Computed values

[RPBE] CaPdCu (101) (space group No. 62): adsorption energy of CO calculated with the RPBE functional = -1.01 eV
[RPBE] Ta6Ru6AsTe23 (100) (space group No. 8): adsorption energy of CO calculated with the RPBE functional = -0.01 eV
[RPBE] stannite Cu2HgSiTe4 (space group I-42m), (001) surface: adsorption energy of CO calculated with the RPBE functional = -0.46 eV